Crystal & Method & net magnetic moment per magnetic atom with unconstrained spin directions [Bohr magnetons] \\
\hline
fluorite-type MnF2 & r2SCAN+U & 0.00 \\